r2SCAN + SOC gives electrons in ordered CdGe0.5Si0.5As2 [I-4] (remark: The undoped crystal's own electrons and holes change the coefficient by 10 μV/K or more up to 10¹⁸ per cm³ at 900 K, and the second set's often at heavier doping and lower temperature too. Those values hang on the gap, and on giving electrons and holes the same relaxation time. r2SCAN usually makes a gap too narrow. HSE06 gives these bands a gap of 1.01 eV) a 300 K Seebeck coefficient when doped to 1e+18 carriers per cubic centimeter of -146 μV/K, a 300 K Seebeck coefficient when doped to 1e+19 carriers per cubic centimeter of -46 μV/K and a 300 K Seebeck coefficient when doped to 1e+20 carriers per cubic centimeter of -51 μV/K.
r2SCAN+rVV10 predicts that As2Te3O11 [P-1] has an averaged As self-IFC of 741 N/m, an averaged Te self-IFC of 369 N/m and an averaged O self-IFC of 238 N/m.
r2SCAN gives the P 2p core level of Sr3Cu3(PO4)4 [P21/c] (reference: CoP, in space group 62) an EB referred to the valence-band maximum (VBM) of 131.54 eV, a ΔBE of 2.04 eV, an initial-state contribution to the core-level shift of -0.51 eV and a final-state part of the XPS binding energy shift of 2.55 eV.
r2SCAN+rVV10 predicts that Sr2AgAs [Amm2] has a reflectance at a wavelength of 450 nm of 35 %, a reflectance at a wavelength of 550 nm of 39 %, a reflectance at a wavelength of 633 nm of 43 % and a reflectance at a wavelength of 650 nm of 41 %.
HSE06 + SOC predicts that electrons in Zn3P2S8 [P-4n2] has a 900 K Seebeck coefficient when doped to 1e+18 carriers per cubic centimeter of -666 μV/K, a 900 K Seebeck coefficient when doped to 1e+19 carriers per cubic centimeter of -468 μV/K, a 900 K Seebeck coefficient when doped to 1e+20 carriers per cubic centimeter of -272 μV/K and a 900 K Seebeck coefficient when doped to 1e+21 carriers per cubic centimeter of -106 μV/K.
In experiments on unstrained YOF (tetragonal, P4/nmm), the refractive index is 1.682 (at 589 nm, least principal value). HLE16 predicts that tetragonal YOF (shear strain of +3% between the [110] and [001] directions) has a direction-averaged optical dielectric constant of 3.008 and a n∞ (orientational average) of 1.734.
revTPSS predicts that RbScSeS [Pm] (SL with (m, n) = (1, 1)) (remark: doubtful) has a harmonic average of the effective mass of holes over crystal directions of 0.485 m0.
r2SCAN+rVV10 gives Pd (001) in contact with polar orthorhombic hafnia-structured HfO2 (110) (remark: this method failed a lab check: a work of adhesion's change between two substrates) a separation work of 1.65 J m⁻², a work of adhesion (lesser of the work of separation and twice the metal surface energy) of 1.65 J m⁻² and a θc of 102 deg.
r2SCAN predicts that Y4Ga2N [I4/mmm] has a shortest Y–N bond length of 2.32 Å and a shortest Y–Ga bond length of 2.96 Å.
r2SCAN gives TaRh2Ga [P4/mmm] (lattice fixed to that of VRh2Ga) a density of electronic states g(E) within roughly 0.2 eV on either side of the Fermi level of 0.406 states/eV per atom, a Fermi-surface average of vF of 7.035 10⁵ m/s, a Drude plasma energy ħω_p averaged over directions of 6.675 eV, an in-plane Drude plasma frequency of 6.673 eV, a free-carrier plasma energy in the c direction of 6.679 eV and an orientationally averaged ρλ figure of merit of 8.660 10⁻¹⁶ Ω m².
r2SCAN+rVV10 shifted to the HSE06 gap predicts that C12H9ClN2O4S [Cc] has a n∞ of 1.82, an electronic part of the relative permittivity (εel) of 3.33, a n at 589 nm of 1.89, a birefringence in the long-wavelength limit of 0.357, a birefringence value (Δn) at λ = 589 nm of 0.407 and a V-number of 15.
r2SCAN predicts that MnIn2IO8 [Cmmm] has a net magnetic moment μ of 0.00 μ_B/atom.
r2SCAN with HSE06 band edges predicts that a Mg vacancy (V_Mg) in MgCd2S3 [Imm2] (remark: further charges may be stable) has a (+4/+2) CTL above the VBM of 0.10 eV, a (+4/+2) CTL below the CBM of 2.67 eV, a (-1/-2) CTL above the VBM of 1.59 eV and a (-1/-2) CTL below the CBM of 1.19 eV.
r2SCAN predicts that Ca4MgAl2Si3O14 [P1] (remark: signs depend on the cell's orientation) has a piezoelectric stress coefficient e21 of 0.18 C m⁻², a piezoelectric stress coefficient e22 of -0.09 C m⁻², a piezoelectric stress coefficient e23 of 0.01 C m⁻², a piezoelectric stress coefficient e24 of -0.07 C m⁻², a piezoelectric stress coefficient e25 of 0.08 C m⁻² and a piezoelectric stress coefficient e26 of 0.22 C m⁻².
r2SCAN gives La5RhSi2 [Pnma] a DOS at EF of 0.63 per eV per atom.
HSE06 gives P on W's site in WO3 [P21/c] a (+3/+2) CTL above the VBM of 0.98 eV, a (+3/+2) CTL below the CBM of 2.09 eV, a (+2/+1) CTL above the VBM of 1.68 eV, a (+2/+1) CTL below the CBM of 1.40 eV, a (+1/-1) CTL above the VBM of 1.89 eV and a (+1/-1) CTL below the CBM of 1.19 eV.